Simulation summary

Formula, Symmetry, Theory, Remark, Result
Pd2As2O7, "C2/m, No. 12", r2SCAN, -, conventional cell volume (22 atoms) 311.3 Å³
Hf2Mn2Al3, "P6/mmm, No. 191", r2SCAN, not the ground state, cell volume V 119.7 Å³; number of atoms in the cell 7; volume per atom 17.10 Å³
GaInAsSb, P3m1, RPBE, -, unit cell volume 122.9 Å³; number of formula units Z 1; volume per atom 30.74 Å³
NbPtS3Se, P3m1, r2SCAN+rVV10, -, unit cell volume 120.2 Å³; number of atoms in the cell 6
Li7Zn4GaN6, "C222, No. 21", r2SCAN, -, unit-cell volume (36 atoms) 339.8 Å³
Ra3CoO4, C2/c, r2SCAN+U, -, unit cell volume (32 atoms) 650.9 Å³
AlGa3As2Sb2, "C2, No. 5", PBEsol, -, volume of the unit cell 408.7 Å³; number of formula units Z 2; volume per atom 25.54 Å³
Nb2GaC MAX phase, -, PET-MAD-S 1.6 (machine-learned potential), -, unit cell volume (8 atoms) 115.8 Å³
SrLa2InO, "P4/mmm, No. 123", r2SCAN+rVV10, -, unit cell volume (Z = 1) 131.8 Å³
AgLi, "P4/mmm, No. 123", r2SCAN, -, unit cell volume (Z = 1) 31.12 Å³; volume per atom 15.56 Å³
K2CuAuS4, "Amm2, No. 38", r2SCAN, -, cell volume (16 atoms) 487.7 Å³; volume per atom 30.48 Å³
InGaSe2, "P3m1, No. 156", PET-OMAD-S+D3(BJ) (machine-learned potential), -, conventional cell volume 402.5 Å³; number of atoms in the cell 16